First-principles data

| Formula | Symmetry | Functional | Electron mass (at 5° from a) [m_e] | Electron mass (at 5° from the normal to the ab plane) [m_e] | Electron mass (along b) [m_e] |
|---|---|---|---|---|---|
| Ag₂F₅ | C2/m, no. 12 | r2SCAN | 0.70 | 2.4 | 15 |